Simulation summary

Q: What does r²SCAN+U+rVV10 give for Cl$_{4}$K$_{2}$Ni [I4/mmm, #139]?
A: The theoretical band gap is 3.09 eV.

Q: What does HSE06 give for Se$_{4}$SrY$_{2}$ [Pnma, #62]?
A: The theoretical band gap is 2.21 eV.

Q: What does DD-PBE0 give for Tl5Br4I [C2/m]?
A: The theoretical band gap is 3.16 eV.

Q: What does HSE06 give for B1 IK (on the r2SCAN+rVV10 structure)?
A: The theoretical band gap is 5.03 eV.
Measurements on it find a band gap of 6.2 eV (B1 (NaCl-type)).